## Fe2MnRu (I4/mmm)
r2SCAN results
magnetic moment: 0.63 μB/atom

## La2O9Se3 (Pnma)
r2SCAN results
mean phonon frequency (La): 125 cm-1
mean phonon frequency (Se): 257 cm-1
mean phonon frequency (O): 410 cm-1

## As2GeLa4 (I-42d)
r2SCAN+rVV10 results
mean Bader basin volume (La): 24.3 Å³
mean Bader basin volume (Ge): 33.7 Å³
mean Bader basin volume (As): 32.9 Å³

## Rh3Sn (Pm-3m)
PBEsol results
elastic constant C44: 125.2 GPa
Drude plasma energy (mean over directions): 4.949 eV
resistivity times mean free path, ρλ (mean over directions): 7.943 10⁻¹⁶ Ω m²
Poisson's ratio (Hill average): 0.361
longitudinal speed of sound in a polycrystal: 5.230 km/s
transverse speed of sound in a polycrystal: 2.440 km/s

## perovskite IrO3Sr
r2SCAN results
thermal expansion at 300 K (a): -8.3 ppm/K
thermal expansion at 300 K (b): 10.2 ppm/K
thermal expansion at 300 K (c): 18.0 ppm/K

## C20H10F2N2O2 (P-1)
HSE06 results
calculated least direct gap: 3.82 eV
calculated band gap with spin-orbit coupling: 3.75 eV

## Bi3Nb3TeO14 (R3)
HSE06 results
calculated band gap: 2.81 eV

## LaPd2Si (Cmcm)
r2SCAN results
volume: 20.0 Å³/atom

## Bi2CaO6Zr (R3), at a pressure of 1.5 GPa
r2SCAN+D3(BJ) results
static dielectric constant: 38.2

## Ga6Gd4In6Ni (Im-3m)
PBE+U results
largest spin moment on one atom: 6.950 μB

## Cs4Pa3PuS12 (Im-3m)
r2SCAN+rVV10 results
magnetic moment: 0.00 μB/atom

## 3C-SiC (001)/OsB2 interface
r2SCAN results
interface energy: 2.44 J/m²

## CaCu2GeSi (I4mm)
r2SCAN results
bulk modulus: 94 GPa

## Cu2Pd7 (P-31m)
r2SCAN results
resistivity times mean free path along worst axis: 8.42 ×10⁻¹⁶ Ω m²

## ClCsO5SeU (P21/c)
r2SCAN results
hole mass (along a): 2.6 m_e
hole mass (along b): 13 m_e
hole mass (normal to the ab plane): 18 m_e

## BeO4W (P2/c)
r2SCAN results
bulk modulus: 65 GPa